Calculated properties

r2SCAN meta-GGA run on PtCrHfO6 (P42nm) finished: total magnetic moment per atom = 0.22 Bohr magnetons per atom
r2SCAN meta-GGA run on Ti₆NiN₇ (P2₁/m) (remark: the magnetic order is undecided) finished: total magnetic moment per atom = 0.06 Bohr magnetons per atom
r2SCAN meta-GGA run on Au₆AgCu₆ (I4/mmm) finished: total magnetic moment per atom = 0.00 Bohr magnetons per atom
r2SCAN+rVV10 run on cubic K₂SiF₆ (Fm3̄m) finished: total magnetic moment per atom = 0.00 Bohr magnetons per atom
r2SCAN meta-GGA run on AsSe2S (P1) finished: total magnetic moment per atom = 0.00 Bohr magnetons per atom
DFT-LDA run on CsCl-type UAs finished: total magnetic moment per atom = 1.18 Bohr magnetons per atom
r2SCAN+U+rVV10 run on PdCuF₅ (P1) finished: total magnetic moment per atom = 0.00 Bohr magnetons per atom
WC run on Mn2AlB2 MAB phase (Cmmm) finished: total magnetic moment per atom = 0.15 Bohr magnetons per atom
r2SCAN+rVV10 run on TlAgOsCl6 (C2) finished: total magnetic moment per atom = 0.00 Bohr magnetons per atom
r2SCAN meta-GGA run on Cr3IrN (Pm-3m) finished: total magnetic moment per atom = 0.34 Bohr magnetons per atom
DFT (PBEsol) run on Re₂MoTi (Fm3̄m) finished: total magnetic moment per atom = 0.00 Bohr magnetons per atom
r2SCAN meta-GGA run on Mn₄CdSe₈ (F4̄3m) finished: total magnetic moment per atom = 1.08 Bohr magnetons per atom
r2SCAN+rVV10 run on C₈H₂₂CeCl₃O₃ (P1̄) finished: total magnetic moment per atom = 0.03 Bohr magnetons per atom
r2SCAN+rVV10 run on Nb₆CN₂ (P312) finished: total magnetic moment per atom = 0.00 Bohr magnetons per atom
r2SCAN meta-GGA run on MgSi₅P₂ (P4̄m2) finished: total magnetic moment per atom = 0.00 Bohr magnetons per atom
HSE06 hybrid DFT run on NiLaBaPO₆ (Cm) finished: total magnetic moment per atom = 0.20 Bohr magnetons per atom
r2SCAN+rVV10 run on LiCdTeCl (I212121) finished: total magnetic moment per atom = 0.00 Bohr magnetons per atom
r2SCAN meta-GGA run on CrMoB₂ (Amm2) finished: total magnetic moment per atom = 0.00 Bohr magnetons per atom
HSE06 hybrid DFT run on Ni5Al (Pmmn), (010) surface, 11.1 Å film finished: total magnetic moment per atom = 0.51 Bohr magnetons per atom
DFT (PBEsol) run on Fe6Co2MnNi (P4mm), P4mm order with 0% unlike pairs finished: total magnetic moment per atom = 1.99 Bohr magnetons per atom
r2SCAN meta-GGA run on Pt₅Ni₆Ge (Immm) finished: total magnetic moment per atom = 0.49 Bohr magnetons per atom
r2SCAN meta-GGA run on Sc₂Sr₃O₆ (I4/mmm) finished: total magnetic moment per atom = 0.00 Bohr magnetons per atom
r2SCAN meta-GGA run on AgTeO₄ (Pca2₁) finished: total magnetic moment per atom = 0.00 Bohr magnetons per atom
r2SCAN meta-GGA run on SnNbTi₂N (Cmcm) finished: total magnetic moment per atom = 0.00 Bohr magnetons per atom